{"compound": "RbCu2TaTe4", "space_group": "Ama2", "method": "r²SCAN + SOC", "remark": "The undoped crystal's own electrons and holes change the coefficient by 10 μV/K or more up to 10¹⁸ per cm³ at 900 K, and the second set's often at heavier doping and lower temperature too. Those values hang on the gap, and on giving electrons and holes the same relaxation time. r2SCAN usually makes a gap too narrow. HSE06 gives these bands a gap of 1.70 eV", "relaxation-time-normalized electrical conductivity of the undoped crystal at 900 K [×10¹⁸ per Ω m s]": 0.0036}
{"compound": "Sr2Zn2O2TeSe", "space_group": "P3m1", "method": "HSE06 + SOC", "intrinsic σ/τ along the a axis at 900 K [×10¹⁸ per Ω m s]": 0.00023, "intrinsic c-axis conductivity normalised by the relaxation time τ at 900 K [×10¹⁸ per Ω m s]": 3.1e-05}
{"compound": "Li4Ba3Sn8", "space_group": "C2/m", "method": "HSE06 + SOC", "electrical conductivity per relaxation time σ/τ of the undoped material in its most conductive direction at 300 K [×10¹⁸ per Ω m s]": 79, "electrical conductivity per relaxation time σ/τ of the undoped material in its most conductive direction at 600 K [×10¹⁸ per Ω m s]": 84, "electrical conductivity per relaxation time σ/τ of the undoped material in its most conductive direction at 900 K [×10¹⁸ per Ω m s]": 90, "σ_2/τ (undoped, 300 K) [×10¹⁸ per Ω m s]": 37, "σ_2/τ (undoped, 600 K) [×10¹⁸ per Ω m s]": 36, "σ_2/τ (undoped, 900 K) [×10¹⁸ per Ω m s]": 37}
{"compound": "MgHgS2", "space_group": "R3m", "method": "r²SCAN + SOC", "remark": "The undoped crystal's own electrons and holes change the coefficient by 10 μV/K or more up to 10¹⁸ per cm³ at 900 K, and the second set's often at heavier doping and lower temperature too. Those values hang on the gap, and on giving electrons and holes the same relaxation time. r2SCAN usually makes a gap too narrow. HSE06 gives these bands a gap of 1.68 eV", "intrinsic σ/τ along the a axis at 600 K [×10¹⁸ per Ω m s]": 0.00015, "intrinsic σ/τ along the a axis at 900 K [×10¹⁸ per Ω m s]": 0.0096, "intrinsic c-axis conductivity normalised by the relaxation time τ at 600 K [×10¹⁸ per Ω m s]": 9.1e-05, "intrinsic c-axis conductivity normalised by the relaxation time τ at 900 K [×10¹⁸ per Ω m s]": 0.0058}
{"compound": "Ag2GeTe3", "space_group": "Cc", "method": "HSE06 + SOC", "relaxation-time-normalized electrical conductivity of the undoped crystal at 300 K [×10¹⁸ per Ω m s]": 0.0034, "relaxation-time-normalized electrical conductivity of the undoped crystal at 600 K [×10¹⁸ per Ω m s]": 0.14, "relaxation-time-normalized electrical conductivity of the undoped crystal at 900 K [×10¹⁸ per Ω m s]": 0.59}
{"compound": "CoTaTe2", "space_group": "P3m1", "method": "HSE06 + SOC", "intrinsic σ/τ along the a axis at 600 K [×10¹⁸ per Ω m s]": 0.015, "intrinsic σ/τ along the a axis at 900 K [×10¹⁸ per Ω m s]": 0.30, "intrinsic c-axis conductivity normalised by the relaxation time τ at 600 K [×10¹⁸ per Ω m s]": 0.012, "intrinsic c-axis conductivity normalised by the relaxation time τ at 900 K [×10¹⁸ per Ω m s]": 0.18}
{"compound": "Y3Rh9Sn3Si2", "space_group": "P-62m", "method": "HSE06 + SOC", "relaxation-time-normalized electrical conductivity of the undoped crystal at 300 K [×10¹⁸ per Ω m s]": 130, "relaxation-time-normalized electrical conductivity of the undoped crystal at 600 K [×10¹⁸ per Ω m s]": 140, "relaxation-time-normalized electrical conductivity of the undoped crystal at 900 K [×10¹⁸ per Ω m s]": 140}
{"compound": "YCuPb", "space_group": "P63mc", "method": "HSE06 + SOC", "intrinsic σ/τ along the a axis at 300 K [×10¹⁸ per Ω m s]": 96, "intrinsic σ/τ along the a axis at 600 K [×10¹⁸ per Ω m s]": 95, "intrinsic σ/τ along the a axis at 900 K [×10¹⁸ per Ω m s]": 95, "intrinsic c-axis conductivity normalised by the relaxation time τ at 300 K [×10¹⁸ per Ω m s]": 36, "intrinsic c-axis conductivity normalised by the relaxation time τ at 600 K [×10¹⁸ per Ω m s]": 37, "intrinsic c-axis conductivity normalised by the relaxation time τ at 900 K [×10¹⁸ per Ω m s]": 39}
{"compound": "indium monochloride", "space_group": "Cmcm", "method": "HSE06 + SOC", "intrinsic σ/τ along the a axis at 900 K [×10¹⁸ per Ω m s]": 0.0015, "intrinsic b-axis conductivity per unit relaxation time (σ_b/τ) at T = 900 K [×10¹⁸ per Ω m s]": 0.00071, "intrinsic c-axis conductivity normalised by the relaxation time τ at 900 K [×10¹⁸ per Ω m s]": 0.0022}
{"compound": "arsenopyrite-type iridium dinitride", "method": "r²SCAN + SOC", "remark": "The undoped crystal's own electrons and holes change the coefficient by 10 μV/K or more up to 10¹⁹ per cm³ at 600 K and up to 10²⁰ at 900 K, and the second set's often at heavier doping and lower temperature too. Those values hang on the gap, and on giving electrons and holes the same relaxation time. r2SCAN usually makes a gap too narrow. HSE06 gives these bands a gap of 1.10 eV", "relaxation-time-normalized electrical conductivity of the undoped crystal at 300 K [×10¹⁸ per Ω m s]": 0.00060, "relaxation-time-normalized electrical conductivity of the undoped crystal at 600 K [×10¹⁸ per Ω m s]": 0.16, "relaxation-time-normalized electrical conductivity of the undoped crystal at 900 K [×10¹⁸ per Ω m s]": 1.4}
{"compound": "MgTiN2", "space_group": "R-3m", "method": "r²SCAN + SOC", "remark": "The undoped crystal's own electrons and holes change the coefficient by 10 μV/K or more up to 10¹⁸ per cm³ at 600 K and up to 10¹⁹ at 900 K, and the second set's often at heavier doping and lower temperature too. Those values hang on the gap, and on giving electrons and holes the same relaxation time. r2SCAN usually makes a gap too narrow. HSE06 gives these bands a gap of 1.27 eV", "intrinsic σ/τ along the a axis at 300 K [×10¹⁸ per Ω m s]": 1.8e-05, "intrinsic σ/τ along the a axis at 600 K [×10¹⁸ per Ω m s]": 0.024, "intrinsic σ/τ along the a axis at 900 K [×10¹⁸ per Ω m s]": 0.35, "intrinsic c-axis conductivity normalised by the relaxation time τ at 300 K [×10¹⁸ per Ω m s]": 7.7e-06, "intrinsic c-axis conductivity normalised by the relaxation time τ at 600 K [×10¹⁸ per Ω m s]": 0.011, "intrinsic c-axis conductivity normalised by the relaxation time τ at 900 K [×10¹⁸ per Ω m s]": 0.18}
{"compound": "In3AsP2", "space_group": "Cc", "method": "HSE06 + SOC", "electrical conductivity per relaxation time σ/τ of the undoped material in its most conductive direction at 600 K [×10¹⁸ per Ω m s]": 0.00017, "electrical conductivity per relaxation time σ/τ of the undoped material in its most conductive direction at 900 K [×10¹⁸ per Ω m s]": 0.0090, "σ_2/τ (undoped, 600 K) [×10¹⁸ per Ω m s]": 0.00017, "σ_2/τ (undoped, 900 K) [×10¹⁸ per Ω m s]": 0.0088, "smallest eigenvalue of the σ/τ tensor at zero doping and 600 K [×10¹⁸ per Ω m s]": 0.00017, "smallest eigenvalue of the σ/τ tensor at zero doping and 900 K [×10¹⁸ per Ω m s]": 0.0088}
{"compound": "FeGeSe", "space_group": "P21/c", "method": "r²SCAN + SOC", "remark": "The undoped crystal's own electrons and holes change the coefficient by 10 μV/K or more up to 10²⁰ per cm³ at 600 K and up to 10²⁰ at 900 K, and the second set's often at heavier doping and lower temperature too. Those values, of which some even have their sign reversed, hang on the gap, and on giving electrons and holes the same relaxation time. r2SCAN usually makes a gap too narrow", "smallest eigenvalue of the σ/τ tensor at zero doping and 300 K [×10¹⁸ per Ω m s]": 0.00025, "smallest eigenvalue of the σ/τ tensor at zero doping and 600 K [×10¹⁸ per Ω m s]": 0.092, "smallest eigenvalue of the σ/τ tensor at zero doping and 900 K [×10¹⁸ per Ω m s]": 0.76}
{"compound": "Ag2GeSiTe4", "space_group": "Fmm2", "method": "HSE06 + SOC", "relaxation-time-normalized electrical conductivity of the undoped crystal at 300 K [×10¹⁸ per Ω m s]": 0.00034, "relaxation-time-normalized electrical conductivity of the undoped crystal at 600 K [×10¹⁸ per Ω m s]": 0.054, "relaxation-time-normalized electrical conductivity of the undoped crystal at 900 K [×10¹⁸ per Ω m s]": 0.40}
{"compound": "BaAlSiH", "space_group": "P3m1", "method": "r²SCAN + SOC", "remark": "The undoped crystal's own electrons and holes change the coefficient by 10 μV/K or more up to 10¹⁹ per cm³ at 900 K, and the second set's often at heavier doping and lower temperature too. Those values hang on the gap, and on giving electrons and holes the same relaxation time. r2SCAN usually makes a gap too narrow. HSE06 gives these bands a gap of 1.18 eV", "relaxation-time-normalized electrical conductivity of the undoped crystal at 600 K [×10¹⁸ per Ω m s]": 0.0013, "relaxation-time-normalized electrical conductivity of the undoped crystal at 900 K [×10¹⁸ per Ω m s]": 0.051}
{"compound": "BiCuOTe", "space_group": "P4/nmm", "method": "r²SCAN + SOC", "remark": "The undoped crystal's own electrons and holes change the coefficient by 10 μV/K or more up to 10²⁰ per cm³ at 300 K, up to 10²⁰ at 600 K and up to 10²¹ at 900 K, and the second set's often at heavier doping and lower temperature too. Those values, of which some even have their sign reversed, hang on the overlap, and on giving electrons and holes the same relaxation time. r2SCAN can close a real gap. HSE06 gives these bands a gap of 0.20 eV", "relaxation-time-normalized electrical conductivity of the undoped crystal at 300 K [×10¹⁸ per Ω m s]": 7.0, "relaxation-time-normalized electrical conductivity of the undoped crystal at 600 K [×10¹⁸ per Ω m s]": 16, "relaxation-time-normalized electrical conductivity of the undoped crystal at 900 K [×10¹⁸ per Ω m s]": 26}
{"compound": "stannite copper cadmium germanium sulfide", "method": "HSE06 + SOC", "relaxation-time-normalized electrical conductivity of the undoped crystal at 900 K [×10¹⁸ per Ω m s]": 0.00032}
{"compound": "BaLaCuSe2S", "space_group": "Cmcm", "method": "r²SCAN + SOC", "relaxation-time-normalized electrical conductivity of the undoped crystal at 900 K [×10¹⁸ per Ω m s]": 0.0014}
{"compound": "orthorhombic PdS2", "space_group": "Pbca", "method": "r²SCAN + SOC", "remark": "The undoped crystal's own electrons and holes change the coefficient by 10 μV/K or more up to 10¹⁹ per cm³ at 300 K, up to 10²⁰ at 600 K and up to 10²⁰ at 900 K, and the second set's often at heavier doping and lower temperature too. Those values, of which some even have their sign reversed, hang on the gap, and on giving electrons and holes the same relaxation time. r2SCAN usually makes a gap too narrow. HSE06 gives these bands a gap of 0.86 eV", "intrinsic c-axis conductivity normalised by the relaxation time τ at 300 K [×10¹⁸ per Ω m s]": 0.82, "intrinsic c-axis conductivity normalised by the relaxation time τ at 600 K [×10¹⁸ per Ω m s]": 4.4, "intrinsic c-axis conductivity normalised by the relaxation time τ at 900 K [×10¹⁸ per Ω m s]": 9.7}
{"compound": "PtAlTaO6", "space_group": "P42nm", "method": "r²SCAN + SOC", "intrinsic σ/τ along the a axis at 900 K [×10¹⁸ per Ω m s]": 0.0012, "intrinsic c-axis conductivity normalised by the relaxation time τ at 900 K [×10¹⁸ per Ω m s]": 0.00054}
{"compound": "IrSb2", "space_group": "P21/c", "method": "r²SCAN + SOC", "remark": "The undoped crystal's own electrons and holes change the coefficient by 10 μV/K or more up to 10¹⁸ per cm³ at 600 K and up to 10¹⁹ at 900 K, and the second set's often at heavier doping and lower temperature too. Those values hang on the gap, and on giving electrons and holes the same relaxation time. HSE06 gives these bands a gap of 0.81 eV", "smallest eigenvalue of the σ/τ tensor at zero doping and 300 K [×10¹⁸ per Ω m s]": 4.7e-05, "smallest eigenvalue of the σ/τ tensor at zero doping and 600 K [×10¹⁸ per Ω m s]": 0.045, "smallest eigenvalue of the σ/τ tensor at zero doping and 900 K [×10¹⁸ per Ω m s]": 0.55}
{"compound": "chalcopyrite Ga2SbAs", "method": "r²SCAN + SOC", "remark": "The undoped crystal's own electrons and holes change the coefficient by 10 μV/K or more up to 10¹⁸ per cm³ at 900 K, and the second set's often at heavier doping and lower temperature too. Those values hang on the gap, and on giving electrons and holes the same relaxation time. r2SCAN usually makes a gap too narrow. HSE06 gives these bands a gap of 0.97 eV", "relaxation-time-normalized electrical conductivity of the undoped crystal at 300 K [×10¹⁸ per Ω m s]": 1.7e-05, "relaxation-time-normalized electrical conductivity of the undoped crystal at 600 K [×10¹⁸ per Ω m s]": 0.011, "relaxation-time-normalized electrical conductivity of the undoped crystal at 900 K [×10¹⁸ per Ω m s]": 0.13}
{"compound": "LaCoAl4", "space_group": "Pmma", "method": "r²SCAN + SOC", "remark": "The undoped crystal's own electrons and holes change the coefficient by 10 μV/K or more up to 10²⁰ per cm³ at 300 K, up to 10²¹ at 600 K and up to 10²¹ at 900 K, and the second set's often at heavier doping and lower temperature too. Those values, of which some even have their sign reversed, hang on the overlap, and on giving electrons and holes the same relaxation time. HSE06 gives these bands no gap", "intrinsic σ/τ along the a axis at 300 K [×10¹⁸ per Ω m s]": 57, "intrinsic σ/τ along the a axis at 600 K [×10¹⁸ per Ω m s]": 67, "intrinsic σ/τ along the a axis at 900 K [×10¹⁸ per Ω m s]": 75, "intrinsic b-axis conductivity per unit relaxation time (σ_b/τ) at T = 300 K [×10¹⁸ per Ω m s]": 46, "intrinsic b-axis conductivity per unit relaxation time (σ_b/τ) at T = 600 K [×10¹⁸ per Ω m s]": 56, "intrinsic b-axis conductivity per unit relaxation time (σ_b/τ) at T = 900 K [×10¹⁸ per Ω m s]": 66}
{"compound": "Bi2S3", "space_group": "R-3c", "method": "HSE06 + SOC", "relaxation-time-normalized electrical conductivity of the undoped crystal at 600 K [×10¹⁸ per Ω m s]": 0.0027, "relaxation-time-normalized electrical conductivity of the undoped crystal at 900 K [×10¹⁸ per Ω m s]": 0.070}